First-principles data

NaBaBO3 (C2/m), holes by HSE06 + SOC (remark: The holes are so heavy that they may hop rather than move in bands, which the calculation assumes) → highest power factor normalised by the relaxation time at 300 K 9.9 ×10¹⁰ W/(m K² s), highest power factor normalised by the relaxation time at 600 K 18 ×10¹⁰ W/(m K² s), highest power factor normalised by the relaxation time at 900 K 20 ×10¹⁰ W/(m K² s)
BiGa2O2(AsO4) (C2/c, no. 15), holes by r2SCAN + SOC → highest power factor normalised by the relaxation time at 300 K 9.7 ×10¹⁰ W/(m K² s), highest power factor normalised by the relaxation time at 600 K 17 ×10¹⁰ W/(m K² s), highest power factor normalised by the relaxation time at 900 K 21 ×10¹⁰ W/(m K² s)
alpha-GeSe (Pnma, no. 62), holes by HSE06 + SOC → largest ratio of power factor to scattering time at 300 K with a thermopower of at least 100 μV/K in magnitude 12 ×10¹⁰ W/(m K² s)
barium strontium niobium oxide (BaSrNb4O12) (P4/mmm, no. 123), holes by r2SCAN + SOC → highest power factor normalised by the relaxation time at 300 K 37 ×10¹⁰ W/(m K² s), highest power factor normalised by the relaxation time at 600 K 60 ×10¹⁰ W/(m K² s), highest power factor normalised by the relaxation time at 900 K 67 ×10¹⁰ W/(m K² s)
rubidium sodium titanium oxide (RbNaTiO3) (C2/c, no. 15), holes by HSE06 + SOC → highest power factor normalised by the relaxation time at 300 K 22 ×10¹⁰ W/(m K² s), highest power factor normalised by the relaxation time at 600 K 43 ×10¹⁰ W/(m K² s), highest power factor normalised by the relaxation time at 900 K 53 ×10¹⁰ W/(m K² s)
Cu2ZrTeSe2 (C2/m, no. 12), n-type conduction by r2SCAN + SOC (remark: The undoped crystal's own electrons and holes change the coefficient by 10 μV/K or more up to 10¹⁸ per cm³ at 300 K, up to 10¹⁹ at 600 K and up to 10²⁰ at 900 K, and the second set's often at heavier doping and lower temperature too. Those values, of which some even have their sign reversed, hang on the gap, and on giving electrons and holes the same relaxation time. r2SCAN usually makes a gap too narrow. HSE06 gives these bands a gap of 0.57 eV) → highest power factor normalised by the relaxation time at 300 K 5.9 ×10¹⁰ W/(m K² s), highest power factor normalised by the relaxation time at 600 K 15 ×10¹⁰ W/(m K² s), highest power factor normalised by the relaxation time at 900 K 19 ×10¹⁰ W/(m K² s)
Al2TeS2 (I41md, no. 109), n-type conduction by r2SCAN + SOC → largest ratio of power factor to scattering time at 300 K with a thermopower of at least 100 μV/K in magnitude 20 ×10¹⁰ W/(m K² s)
double perovskite Ca2AlTaO6, holes by r2SCAN + SOC → highest power factor normalised by the relaxation time at 300 K 26 ×10¹⁰ W/(m K² s), highest power factor normalised by the relaxation time at 600 K 38 ×10¹⁰ W/(m K² s), highest power factor normalised by the relaxation time at 900 K 41 ×10¹⁰ W/(m K² s)
barium zirconium titanium oxide (Ba4ZrTi3O12) (R-3m, no. 166), holes by r2SCAN + SOC → highest power factor normalised by the relaxation time at 300 K 5.9 ×10¹⁰ W/(m K² s), highest power factor normalised by the relaxation time at 600 K 16 ×10¹⁰ W/(m K² s), highest power factor normalised by the relaxation time at 900 K 23 ×10¹⁰ W/(m K² s)
orthorhombic Ga2Se3, holes by r2SCAN + SOC (remark: The undoped crystal's own electrons and holes change the coefficient by 10 μV/K or more up to 10¹⁸ per cm³ at 900 K, and the second set's often at heavier doping and lower temperature too. Those values hang on the gap, and on giving electrons and holes the same relaxation time. r2SCAN usually makes a gap too narrow. HSE06 gives these bands a gap of 1.61 eV) → highest power factor normalised by the relaxation time at 300 K 10 ×10¹⁰ W/(m K² s), highest power factor normalised by the relaxation time at 600 K 24 ×10¹⁰ W/(m K² s), highest power factor normalised by the relaxation time at 900 K 35 ×10¹⁰ W/(m K² s)
calcium nickel oxide (Ca2Ni3O8) (C2/m, no. 12), n-type conduction by r2SCAN+U + SOC (remark: The undoped crystal's own electrons and holes change the coefficient by 10 μV/K or more up to 10¹⁹ per cm³ at 900 K, and the second set's often at heavier doping and lower temperature too. Those values hang on the gap, and on giving electrons and holes the same relaxation time. HSE06 gives these bands a gap of 2.47 eV) → highest power factor normalised by the relaxation time at 300 K 19 ×10¹⁰ W/(m K² s), highest power factor normalised by the relaxation time at 600 K 31 ×10¹⁰ W/(m K² s), highest power factor normalised by the relaxation time at 900 K 37 ×10¹⁰ W/(m K² s)
Be2SnSiP4 (I-4, no. 82), holes by HSE06 + SOC → largest ratio of power factor to scattering time at 300 K with a thermopower of at least 100 μV/K in magnitude 8.7 ×10¹⁰ W/(m K² s), largest ratio of power factor to scattering time at 600 K with a thermopower of at least 100 μV/K in magnitude 35 ×10¹⁰ W/(m K² s)
indium selenide (InSe3) (P1, no. 1), n-type conduction by r2SCAN + SOC (remark: The undoped crystal's own electrons and holes change the coefficient by 10 μV/K or more up to 10¹⁸ per cm³ at 900 K, and the second set's often at heavier doping and lower temperature too. Those values hang on the gap, and on giving electrons and holes the same relaxation time. r2SCAN usually makes a gap too narrow. HSE06 gives these bands a gap of 1.40 eV) → highest power factor normalised by the relaxation time at 300 K 6.0 ×10¹⁰ W/(m K² s), highest power factor normalised by the relaxation time at 600 K 16 ×10¹⁰ W/(m K² s), highest power factor normalised by the relaxation time at 900 K 24 ×10¹⁰ W/(m K² s)
barium lanthanum platinum oxide (BaLa2PtO5) (P4/mbm, no. 127), n-type conduction by r2SCAN + SOC → highest power factor normalised by the relaxation time at 300 K 7.0 ×10¹⁰ W/(m K² s), highest power factor normalised by the relaxation time at 600 K 17 ×10¹⁰ W/(m K² s), highest power factor normalised by the relaxation time at 900 K 26 ×10¹⁰ W/(m K² s)
CuAl(SO4)2 (C2/m, no. 12), holes by r2SCAN + SOC (remark: The holes are so heavy that they may hop rather than move in bands, which the calculation assumes) → highest power factor normalised by the relaxation time at 300 K 5.3 ×10¹⁰ W/(m K² s), highest power factor normalised by the relaxation time at 600 K 3.6 ×10¹⁰ W/(m K² s), highest power factor normalised by the relaxation time at 900 K 2.6 ×10¹⁰ W/(m K² s)
barium calcium oxide (Ba3CaO4) (Amm2, no. 38), n-type conduction by r2SCAN + SOC → highest power factor normalised by the relaxation time at 300 K 7.9 ×10¹⁰ W/(m K² s), highest power factor normalised by the relaxation time at 600 K 27 ×10¹⁰ W/(m K² s), highest power factor normalised by the relaxation time at 900 K 52 ×10¹⁰ W/(m K² s)
CaLa2Ta2N6 (I4/mmm), electrons by r2SCAN + SOC (remark: The undoped crystal's own electrons and holes change the coefficient by 10 μV/K or more up to 10¹⁹ per cm³ at 600 K and up to 10¹⁹ at 900 K, and the second set's often at heavier doping and lower temperature too. Those values hang on the gap, and on giving electrons and holes the same relaxation time. r2SCAN usually makes a gap too narrow. HSE06 gives these bands a gap of 0.78 eV) → highest power factor normalised by the relaxation time at 300 K 6.4 ×10¹⁰ W/(m K² s), highest power factor normalised by the relaxation time at 600 K 20 ×10¹⁰ W/(m K² s), highest power factor normalised by the relaxation time at 900 K 35 ×10¹⁰ W/(m K² s)
intermetallic Ba3SrSn2 (Ibam, no. 72), holes by HSE06 + SOC → largest ratio of power factor to scattering time at 300 K with a thermopower of at least 100 μV/K in magnitude 2.4 ×10¹⁰ W/(m K² s), largest ratio of power factor to scattering time at 600 K with a thermopower of at least 100 μV/K in magnitude 13 ×10¹⁰ W/(m K² s)
Ru2SeS3 (P21), holes by r2SCAN + SOC (remark: The undoped crystal's own electrons and holes change the coefficient by 10 μV/K or more up to 10¹⁸ per cm³ at 600 K and up to 10²⁰ at 900 K, and the second set's often at heavier doping and lower temperature too. Those values, of which some even have their sign reversed, hang on the gap, and on giving electrons and holes the same relaxation time. r2SCAN usually makes a gap too narrow. HSE06 gives these bands a gap of 1.45 eV) → highest power factor normalised by the relaxation time at 300 K 33 ×10¹⁰ W/(m K² s), highest power factor normalised by the relaxation time at 600 K 49 ×10¹⁰ W/(m K² s), highest power factor normalised by the relaxation time at 900 K 55 ×10¹⁰ W/(m K² s)
AlSiTe (R-3m), electrons by HSE06 + SOC → highest power factor normalised by the relaxation time at 300 K 21 ×10¹⁰ W/(m K² s), highest power factor normalised by the relaxation time at 600 K 59 ×10¹⁰ W/(m K² s), highest power factor normalised by the relaxation time at 900 K 100 ×10¹⁰ W/(m K² s)
strontium hafnium oxide (SrHfO3) (P4/mbm, no. 127), holes by r2SCAN + SOC → highest power factor normalised by the relaxation time at 300 K 20 ×10¹⁰ W/(m K² s), highest power factor normalised by the relaxation time at 600 K 51 ×10¹⁰ W/(m K² s), highest power factor normalised by the relaxation time at 900 K 70 ×10¹⁰ W/(m K² s)
barium gallium tin arsenide (Ba2GaSnAs) (P21/m, no. 11), n-type conduction by HSE06 + SOC → highest power factor normalised by the relaxation time at 300 K 14 ×10¹⁰ W/(m K² s), highest power factor normalised by the relaxation time at 600 K 30 ×10¹⁰ W/(m K² s), highest power factor normalised by the relaxation time at 900 K 40 ×10¹⁰ W/(m K² s)
cubic Rb2KInF6, n-type conduction by r2SCAN + SOC → highest power factor normalised by the relaxation time at 300 K 3.1 ×10¹⁰ W/(m K² s), highest power factor normalised by the relaxation time at 600 K 8.6 ×10¹⁰ W/(m K² s), highest power factor normalised by the relaxation time at 900 K 15 ×10¹⁰ W/(m K² s)
C10H6CaN4O4 (I41/amd, no. 141), n-type conduction by HSE06 + SOC → highest power factor normalised by the relaxation time at 300 K 9.1 ×10¹⁰ W/(m K² s), highest power factor normalised by the relaxation time at 600 K 12 ×10¹⁰ W/(m K² s), highest power factor normalised by the relaxation time at 900 K 13 ×10¹⁰ W/(m K² s)
strontium calcium tin oxide (Sr3CaSn4O12) (Pm, no. 6), holes by r2SCAN + SOC → highest power factor normalised by the relaxation time at 300 K 15 ×10¹⁰ W/(m K² s), highest power factor normalised by the relaxation time at 600 K 25 ×10¹⁰ W/(m K² s), highest power factor normalised by the relaxation time at 900 K 27 ×10¹⁰ W/(m K² s)
MgHg2Se2S (Cmc21), holes by HSE06 + SOC → largest ratio of power factor to scattering time at 300 K with a thermopower of at least 100 μV/K in magnitude 5.8 ×10¹⁰ W/(m K² s)
silver copper vanadium telluride (Ag2CuVTe4) (P-42m, no. 111), n-type conduction by r2SCAN + SOC (remark: The undoped crystal's own electrons and holes change the coefficient by 10 μV/K or more up to 10¹⁹ per cm³ at 600 K and up to 10²⁰ at 900 K, and the second set's often at heavier doping and lower temperature too. Those values, of which some even have their sign reversed, hang on the gap, and on giving electrons and holes the same relaxation time. r2SCAN usually makes a gap too narrow) → highest power factor normalised by the relaxation time at 300 K 15 ×10¹⁰ W/(m K² s), highest power factor normalised by the relaxation time at 600 K 31 ×10¹⁰ W/(m K² s), highest power factor normalised by the relaxation time at 900 K 38 ×10¹⁰ W/(m K² s)
NaSr3Be3(BO3)3F4 (R3m, no. 160), holes by HSE06 + SOC → highest power factor normalised by the relaxation time at 300 K 9.6 ×10¹⁰ W/(m K² s), highest power factor normalised by the relaxation time at 600 K 14 ×10¹⁰ W/(m K² s), highest power factor normalised by the relaxation time at 900 K 14 ×10¹⁰ W/(m K² s)
glaserite-type K3ScV2O8, holes by r2SCAN + SOC → highest power factor normalised by the relaxation time at 300 K 26 ×10¹⁰ W/(m K² s), highest power factor normalised by the relaxation time at 600 K 34 ×10¹⁰ W/(m K² s), highest power factor normalised by the relaxation time at 900 K 36 ×10¹⁰ W/(m K² s)
Al2Te5 (C2/m), holes by r2SCAN + SOC (remark: The undoped crystal's own electrons and holes change the coefficient by 10 μV/K or more up to 10¹⁸ per cm³ at 900 K, and the second set's often at heavier doping and lower temperature too. Those values hang on the gap, and on giving electrons and holes the same relaxation time. r2SCAN usually makes a gap too narrow. HSE06 gives these bands a gap of 1.38 eV) → highest power factor normalised by the relaxation time at 300 K 14 ×10¹⁰ W/(m K² s), highest power factor normalised by the relaxation time at 600 K 29 ×10¹⁰ W/(m K² s), highest power factor normalised by the relaxation time at 900 K 38 ×10¹⁰ W/(m K² s)
intermetallic Li3PrBi2 (P-3m1, no. 164), holes by HSE06 hybrid DFT → largest ratio of power factor to scattering time at 900 K with a thermopower of at least 100 μV/K in magnitude 25 ×10¹⁰ W/(m K² s)
intermetallic ErAgSn (P63mc, no. 186), holes by r2SCAN + SOC (remark: The undoped crystal's own electrons and holes change the coefficient by 10 μV/K or more up to 10²⁰ per cm³ at 300 K, up to 10²⁰ at 600 K and up to 10²¹ at 900 K, and the second set's often at heavier doping and lower temperature too. Those values, of which some even have their sign reversed, hang on the overlap, and on giving electrons and holes the same relaxation time. r2SCAN can close a real gap. In the DFT code and without spin-orbit coupling, HSE06 gives these bands no gap) → highest power factor normalised by the relaxation time at 300 K 0.31 ×10¹⁰ W/(m K² s), highest power factor normalised by the relaxation time at 600 K 0.83 ×10¹⁰ W/(m K² s), highest power factor normalised by the relaxation time at 900 K 1.5 ×10¹⁰ W/(m K² s)